Simulation summary

Task: estimate the PET-OMAD-S+D3(BJ) (machine-learned potential) result for trigonal ZrMoTeO8 in P3m1.
Answer: cell volume (Z = 1) 182.0 Å³ and volume per atom 16.55 Å³

Task: estimate the r²SCAN+D3 result for MgC2O4·2H2O in Fddd.
Answer: volume of the unit cell (104 atoms) 1020 Å³

Task: estimate the DFT (LDA) result for TaNbW2 in Fm-3m.
Answer: unit cell volume (16 atoms) 257.8 Å³

Q: What does DFT-HSE06 give for monoclinic Zr25O30SeS19 in C2?
A: The conventional cell volume (Z = 2) is 1986 Å³.

Task: estimate the DFT-PBEsol result for Pb2HfTiO6 in Imm2.
Answer: cell volume V 264.6 Å³ and number of atoms in the cell 20

Q: What does r²SCAN+rVV10 give for Y6Bi5Te in C2/m?
A: The unit cell volume (Z = 2) is 739.2 Å³ and the volume per atom is 30.80 Å³.

Task: estimate the DFT-r2SCAN result for Sr2MnFeAs2F2 in P42/nmc.
Answer: conventional cell volume 301.4 Å³ and number of formula units Z 2

Task: estimate the DFT-r2SCAN result for rhombohedral NiCoF6 in R-3.
Answer: volume of the conventional unit cell (hexagonal axes, Z = 3) 259.2 Å³ and volume per atom 10.80 Å³

Q: What does DFT-PBEsol give for tetragonal HfNb2N3 in I4/mmm?
A: The unit cell volume (Z = 2) is 130.0 Å³.

Q: What does DFT-r2SCAN give for BaZnO2 in Cmcm?
A: The volume of the unit cell is 247.8 Å³ and the number of atoms in the cell is 16.

Task: estimate the DFT-HSE06 result for tetragonal SrCa2Si in P4/mmm.
Answer: volume of the unit cell (4 atoms) 139.3 Å³

Task: estimate the SevenNet-0 (machine-learned potential) result for HfZr3O8 in P1.
Answer: volume of the unit cell 144.8 Å³, number of formula units Z 1 and volume per atom 12.07 Å³

Task: estimate the DFT-HSE06 result for orthorhombic Zn2InPN4 in Pmn21.
Answer: conventional cell volume (16 atoms) 184.2 Å³

Q: What does r²SCAN+rVV10 give for tetragonal In2SnSe in I-42d?
A: The unit cell volume (16 atoms) is 521.0 Å³.

Q: What does DFT (LDA) give for NbWMo2S8 in P-6m2?
A: The unit cell volume is 207.4 Å³ and the number of atoms in the cell is 12.

Q: What does HSE06+D3 give for NiS2 in Pnnm?
A: The cell volume V (Z = 2) is 92.28 Å³.

Task: estimate the DFT-r2SCAN result for cubic V3W5 in Im-3m.
Answer: unit cell volume (16 atoms) 237.3 Å³

Task: estimate the DFT-r2SCAN result for vacancy-ordered double perovskite Rb2SnBr6 in Fm-3m.
Answer: volume of the unit cell (Z = 4) 1243 Å³

Task: estimate the MACE-MPA-0 (machine-learned potential) result for orthorhombic SrPbHfTiO6 in Pmmm.
Answer: unit-cell volume 133.4 Å³, number of formula units Z 1 and volume per atom 13.34 Å³

Q: What does DFT-r2SCAN give for tetragonal NiPd3 in P4/nmm?
A: The volume of the unit cell is 111.2 Å³ and the number of formula units Z is 2.

Task: estimate the DFT-r2SCAN result for rhombohedral LaIrH6 in R-3m.
Answer: unit cell volume (hexagonal axes) 232.8 Å³, number of atoms in the cell 24 and volume per atom 9.700 Å³

Q: What does MACE-MPA-0+D3(BJ) (machine-learned potential) give for hexagonal ScN in P63/mmc?
A: The unit-cell volume (Z = 2) is 52.29 Å³.

Q: What does DFT-PBEsol give for KF in Fm-3m?
A: The unit cell volume (Z = 4) is 149.4 Å³ and the volume per atom is 18.68 Å³.

Task: estimate the DFT (LDA) result for InSnIBr2 in C2/m.
Answer: conventional cell volume 678.9 Å³ and number of formula units Z 4